Calculated properties

| formula | space group | measured | functional | E above hull [meV per atom] | atomisation energy per atom [eV atom⁻¹] | density of states at the Fermi energy [per eV per atom] | Sommerfeld parameter γ from the bare DOS at EF [mJ/(mol K²)] | crystal density [g cm⁻³] |
|---|---|---|---|---|---|---|---|---|
| Mo15 N16 | Cm, monoclinic | - | DFT (r2SCAN) | 60 | 5.70 | 0.31 | 22.3 | 8.71 |
| Co2 Ga2 La1 Y1 | P-3m1, trigonal | - | DFT (r2SCAN) | 165 | 4.19 | 0.87 | 12.36 | 6.61 |
| Ag2 Ba1 Ca2 | Cmc21, orthorhombic | - | DFT (r2SCAN) | 56 | 2.59 | 0.75 | 8.80 | 4.26 |
| Ca1 Cu1 | Pnma, orthorhombic | density 3.52 g/cm³ (α, X-ray diffraction) | DFT (r2SCAN) | 0.0 | 3.10 | 0.49 | 2.30 | 3.65 |